{"formula": "monoclinic Zr3HfSn2Ba2O12", "sg": "#8", "xc": "PBE", "cell volume [Å³]": 599.7, "number of formula units Z": 2, "volume per atom [Å³]": 14.99}
{"formula": "MgMn6In4Ge2", "sg": "Amm2", "xc": "r2SCAN", "unit cell volume (26 atoms) [Å³]": 463.8}
{"formula": "CsCl-type ruthenium monosilicide", "xc": "RPBE", "unit cell volume [Å³]": 25.73, "number of atoms in the cell": 2}
{"formula": "monoclinic copper molybdate", "sg": "#15", "xc": "r²SCAN+U", "volume of the conventional unit cell [Å³]": 1530, "number of atoms in the cell": 96}
{"formula": "KLaTi2O6", "sg": "C2/m", "xc": "SevenNet-0 (machine-learned potential)", "conventional cell volume (20 atoms) [Å³]": 345.1, "volume per atom [Å³]": 17.25}
{"formula": "orthorhombic PdCs7AsP", "sg": "#38", "xc": "r2SCAN", "unit-cell volume [Å³]": 3051, "number of formula units Z": 4, "volume per atom [Å³]": 76.28}
{"formula": "trigonal La3P2S", "sg": "#164", "xc": "MACE-MPA-0 (machine-learned potential)", "cell volume [Å³]": 162.0, "number of atoms in the cell": 6}
{"formula": "orthorhombic CuSiP2", "sg": "#46", "xc": "MACE-MPA-0 (machine-learned potential)", "volume of the conventional unit cell (Z = 8) [Å³]": 575.1}
{"formula": "orthorhombic Al3Ni2CoZr2Hf", "sg": "#38", "xc": "r2SCAN", "conventional cell volume [Å³]": 281.4, "number of atoms in the cell": 18}
{"formula": "monoclinic AlAgPt2Mo12", "sg": "#10", "xc": "PBE", "volume of the conventional unit cell (Z = 1) [Å³]": 251.5}
{"formula": "orthorhombic Cr5O12", "sg": "#60", "xc": "r²SCAN+U", "unit cell volume [Å³]": 808.5, "number of atoms in the cell": 68}
{"formula": "Sc2Ge2Se5", "sg": "P-3m1", "xc": "rev-vdW-DF2", "unit cell volume [Å³]": 211.3, "number of formula units Z": 1}
{"formula": "Ir3MoO8", "sg": "Immm", "xc": "r2SCAN", "unit cell volume [Å³]": 259.0, "number of formula units Z": 2}
{"formula": "trigonal IrTeBr", "sg": "#164", "xc": "r²SCAN+D4", "unit cell volume (6 atoms) [Å³]": 152.3}
{"formula": "BaPdRhGe2", "sg": "F222", "xc": "r2SCAN", "unit cell volume [Å³]": 1321, "number of atoms in the cell": 60}
{"formula": "In2B2NSb3", "sg": "P3m1", "xc": "HSE06", "conventional cell volume (Z = 1) [Å³]": 170.4, "volume per atom [Å³]": 21.30}
{"formula": "monoclinic GeSi2N4", "sg": "#11", "xc": "r2SCAN", "cell volume V [Å³]": 154.4, "number of formula units Z": 2}
{"formula": "orthorhombic TiW3C4", "sg": "#65", "xc": "HSE06", "unit cell volume [Å³]": 161.9, "number of atoms in the cell": 16}
{"formula": "HfZr3N4", "sg": "C2/m", "xc": "r2SCAN", "unit cell volume [Å³]": 190.8, "number of atoms in the cell": 16, "volume per atom [Å³]": 11.93}
{"formula": "monoclinic V12O29", "sg": "#12", "xc": "r²SCAN+U", "unit cell volume [Å³]": 997.1, "number of atoms in the cell": 82}
{"formula": "hexagonal CuBaP", "sg": "#194", "xc": "PBE", "conventional cell volume (Z = 2) [Å³]": 141.4, "volume per atom [Å³]": 23.57}
{"formula": "monoclinic AlSeCl", "sg": "#14", "xc": "r²SCAN+rVV10", "volume of the conventional unit cell (12 atoms) [Å³]": 309.6}
{"formula": "cubic rhodium triarsenide", "sg": "#204", "xc": "r²SCAN+rVV10", "unit-cell volume (Z = 8) [Å³]": 608.3}
{"formula": "orthorhombic Ba4Sb4Se11", "sg": "#58", "xc": "r²SCAN+rVV10", "cell volume [Å³]": 2302, "number of formula units Z": 4}
{"formula": "tetragonal MoWNb2", "sg": "#99", "xc": "HSEsol", "unit cell volume [Å³]": 65.00, "number of formula units Z": 1}
{"formula": "β-silicon nitride", "xc": "revPBE", "cell volume V [Å³]": 151.1, "number of formula units Z": 2}
{"formula": "Ta3V8Al", "sg": "R3m", "xc": "r2SCAN", "conventional cell volume (hexagonal axes) [Å³]": 531.4, "number of formula units Z": 3}
{"formula": "SnMoS4", "sg": "P-6m2", "xc": "LDA", "unit-cell volume (Z = 1) [Å³]": 112.4, "volume per atom [Å³]": 18.73}
{"formula": "monoclinic Cs2GeSe3", "sg": "#12", "xc": "r2SCAN", "conventional cell volume (24 atoms) [Å³]": 929.8}
{"formula": "trigonal Sn3Cl4Br2", "sg": "#164", "xc": "rev-vdW-DF2", "unit-cell volume [Å³]": 279.4, "number of atoms in the cell": 9}
{"formula": "rhombohedral GeCSi6", "sg": "#146", "xc": "GFN1-xTB (tight binding)", "volume of the unit cell (hexagonal axes) [Å³]": 423.6, "number of atoms in the cell": 24, "volume per atom [Å³]": 17.65}
{"formula": "monoclinic ZnMg4Se2Te3", "sg": "#8", "xc": "PBEsol", "unit-cell volume [Å³]": 586.1, "number of atoms in the cell": 20}